1. digallium pentatelluride (No. 87): r2SCAN+rVV10 density 5.87 g/cm³, energy above competing phases -15 meV/atom, cohesive energy 2.94 eV/atom; vs lab value: density = 5.85 g/cm³ (tetragonal, single crystal, directly measured density)
2. Hg4ZnAs2Cl4 (I-4): r2SCAN+rVV10 density 5.36 g/cm³, energy above competing phases 36 meV/atom, cohesive energy 2.09 eV/atom
3. Br₄Cu₂Hg (No. 121): r2SCAN+rVV10 density 5.83 g/cm³, energy above competing phases 39 meV/atom, cohesive energy 2.54 eV/atom
4. BiPtSb (No. 198): r2SCAN+rVV10 density 12.11 g/cm³, energy above competing phases 10 meV/atom, cohesive energy 4.21 eV/atom, states at Fermi level 0.171 per eV per atom